Simulation summary

compound; symmetry; method; density [g/cm³]; cohesive energy [eV/atom]; states at Fermi level [per eV per atom]
Ta₄CoOs₃; Im3̄m; r²SCAN; 17.95; 7.90; 0.87